- ZrNb2W (space group P4/mmm): r2SCAN 4d orbital population per Zr atom (occupied states) 3.1, centre of gravity of the occupied Zr 4d states with respect to the Fermi energy -1.44 eV, 4d orbital population per Nb atom (occupied states) 4.3, centre of gravity of the occupied Nb 4d states with respect to the Fermi energy -1.86 eV, 5d orbital population per W atom (occupied states) 5.0, centre of gravity of the occupied W 5d states with respect to the Fermi energy -2.07 eV
- Pt-Pb compound PtPb (space group P6_3/mmc): r2SCAN 5d orbital population per Pt atom (occupied states) 9.0, centre of gravity of the occupied Pt 5d states with respect to the Fermi energy -3.26 eV, 6s orbital population per Pb atom (occupied states) 1.7, centre of gravity of the occupied Pb 6s states with respect to the Fermi energy -8.69 eV, 6p orbital population per Pb atom (occupied states) 2.3, centre of gravity of the occupied Pb 6p states with respect to the Fermi energy -3.49 eV
- Ca-Y-Pt compound CaY3Pt4 (space group Pm): r2SCAN 4d orbital population per Y atom (occupied states) 2.0, centre of gravity of the occupied Y 4d states with respect to the Fermi energy -2.81 eV, 5d orbital population per Pt atom (occupied states) 9.1, centre of gravity of the occupied Pt 5d states with respect to the Fermi energy -3.29 eV
- Rb3LaP2S8 (space group P21): r2SCAN+rVV10 3p orbital population per S atom (occupied states) 4.7, barycentre of the filled part of the S 3p band referenced to the valence band edge Ev -2.21 eV
- Y6C2NS3 (space group C2/m): r2SCAN 4d orbital population per Y atom (occupied states) 1.7, centre of gravity of the occupied Y 4d states with respect to the Fermi energy -3.29 eV, 2p orbital population per C atom (occupied states) 3.4, centre of gravity of the occupied C 2p states with respect to the Fermi energy -1.98 eV, 2p orbital population per N atom (occupied states) 4.2, centre of gravity of the occupied N 2p states with respect to the Fermi energy -3.46 eV
- BaLa2Mn6Si6 (barium lanthanum manganese silicide) (space group I4/mmm): r2SCAN 3d orbital population per Mn atom (occupied states) 5.6, centre of gravity of the occupied Mn 3d states with respect to the Fermi energy -3.16 eV, 3p orbital population per Si atom (occupied states) 3.4, centre of gravity of the occupied Si 3p states with respect to the Fermi energy -2.83 eV
- Ti-Ta-Sn compound TiTaSn (space group I4/mmm): r2SCAN 5p orbital population per Sn atom (occupied states) 3.1, centre of gravity of the occupied Sn 5p states with respect to the Fermi energy -2.91 eV
- Ba7Ag(BO3)6 (space group P-1): r2SCAN 2p orbital population per O atom (occupied states) 5.1, barycentre of the filled part of the O 2p band referenced to the valence band edge Ev -2.52 eV
- Ba-Au-Bi compound BaAu4Bi2 (space group I4/mmm): r2SCAN+rVV10 5p orbital population per Ba atom (occupied states) 6.0, centre of gravity of the occupied Ba 5p states with respect to the Fermi energy -13.80 eV, 5d orbital population per Au atom (occupied states) 9.7, centre of gravity of the occupied Au 5d states with respect to the Fermi energy -4.38 eV, 6s orbital population per Bi atom (occupied states) 1.9, centre of gravity of the occupied Bi 6s states with respect to the Fermi energy -10.99 eV
- C14H14FNO2 (space group P-1): r2SCAN+rVV10 2p orbital population per C atom (occupied states) 2.8, barycentre of the filled part of the C 2p band referenced to the valence band edge Ev -4.48 eV, 1s orbital population per H atom (occupied states) 0.7, barycentre of the filled part of the H 1s band referenced to the valence band edge Ev -4.70 eV, 2p orbital population per O atom (occupied states) 4.6, barycentre of the filled part of the O 2p band referenced to the valence band edge Ev -3.17 eV
- Cd2V2O7 (space group P-1): r2SCAN 4d orbital population per Cd atom (occupied states) 9.9, barycentre of the filled part of the Cd 4d band referenced to the valence band edge Ev -5.98 eV, 3d orbital population per V atom (occupied states) 2.9, barycentre of the filled part of the V 3d band referenced to the valence band edge Ev -2.98 eV, 2p orbital population per O atom (occupied states) 4.9, barycentre of the filled part of the O 2p band referenced to the valence band edge Ev -2.03 eV
- Sr2LuOsO6 (strontium lutetium osmium oxide) (space group P2_1/c): r2SCAN 2p orbital population per O atom (occupied states) 5.1, barycentre of the filled part of the O 2p band referenced to the valence band edge Ev -3.59 eV